formula & symmetry & method & result \\
\hline
Ca$_{3}$LaTi$_{4}$O$_{12}$ & Pm, no. 6 & r2SCAN+U & nearest neighbours (Ti–O) 1.94 Å; nearest neighbours (Ca–O) 2.35 Å; nearest neighbours (La–O) 2.42 Å \\
Ag$_{6}$AuIn & P$\bar{6}$m2, no. 187 & hybrid DFT (HSE06) & theoretical band gap 0.0 eV \\